DFT results

CuCNTe [P6_3mc] was studied in PBEsol+D3, where its bulk modulus equals 46 GPa.
Within r2SCAN+rVV10 with HSE06 band edges, Zn_Sb in CaZn2Sb2 [P-3m1] is found to have a transition level above valence band (0/-1) of 0.01 eV, a transition level below conduction band (0/-1) of 0.49 eV, a transition level above valence band (-1/-2) of 0.45 eV and a transition level below conduction band (-1/-2) of 0.06 eV.
Ni_Ag in Ag2CdSiTeS3 [Cm] was studied in the study of a defect (r2SCAN, against HSE06's band edges), where its defect's formation energy in mid-gap, under the growth that favours it equals 0.68 eV.
Nb4Mo3Ru [Pmmm] ((001) biaxial strain, ε = +2%) was studied in r2SCAN-L, where its calculated band gap equals 0.00 eV.
Within r2SCAN with HSE06 band edges, N_S in Na3AsS3 [P2_13] is found to have a transition level above valence band (+2/+1) of 0.25 eV, a transition level below conduction band (+2/+1) of 3.19 eV, a transition level above valence band (0/-1) of 1.83 eV and a transition level below conduction band (0/-1) of 1.61 eV.
Within hybrid DFT (HSE06), the (110) face of AgAlGe2O6 [C2/c] (terminated by half a plane of O, with half a plane of O and Ag beneath, from the bulk band edges) is found to have a surface ionization energy of 8.75 eV.
Mg2Rh5GaP2 [P4/mbm] was studied in DFT (r2SCAN), where its states at the Fermi level equals 0.30 per eV per atom.
NiAs-type FeSb [P6_3/mmc] was studied in DFT (r2SCAN), where its volume equals 18.5 Å³/atom.
Gd8Sc8W7TeO48 [P1] was studied in DFT (r2SCAN), where its shear modulus equals 80 GPa and its Young's modulus equals 206 GPa.
Within DFT (r2SCAN), Sc2Se3 [C2/m] (absolute temperature 300 K) is found to have a cubic forces at classical thermal displacements percent of harmonic of 18, a four phonon percent of heat carrying phonons scattering of 4 and a tunnelling percent of conductivity of 4.
Cd3ZnCr8S16 [P63mc] was studied in hybrid DFT (HSE06), where its calculated band gap equals 1.89 eV.
Within DFT (r2SCAN), Na2SrN6 [Immm] (remark: the magnetic order is undecided) is found to have a net moment of 0.08 μB/atom.
Within BEEF-vdW, CrCoPt6 [P4mm] is found to have a density of states within about 0.4 eV of the Fermi level of 1.308 states/eV per atom and a largest spin moment on one atom of 2.849 μB.
Within DFT (r2SCAN), V2RuPt8 [C2/m] is found to have a field gradient Vzz (V) of -1.64 ×10²¹ V/m², a quadrupole coupling size (V) of 2.07 MHz, a highest NQR line (V) of 0.443 MHz and a field gradient Vzz (Ru) of -2.12 ×10²¹ V/m².
Within r2SCAN+rVV10 shifted to the HSE06 gap, SrAs [Immm] is found to have a calculated onset above band gap of 0.91 eV, an onset of direct absorption at 10 per μm of 2.48 eV, a direct absorption at 589 nm of 5.0 per μm and an efficiency of an ideal solar cell 0.5 μm thick by direct absorption of 4.5 %.
BaSn [Cmcm] was studied in DFT (r2SCAN), where its rms displacement at 298 K (Ba, a) equals 0.111 Å, its rms displacement at 298 K (Ba, b) equals 0.119 Å, its rms displacement at 298 K (Ba, c) equals 0.115 Å, its rms displacement at 298 K (Sn, a) equals 0.119 Å, its rms displacement at 298 K (Sn, b) equals 0.115 Å and its rms displacement at 298 K (Sn, c) equals 0.106 Å.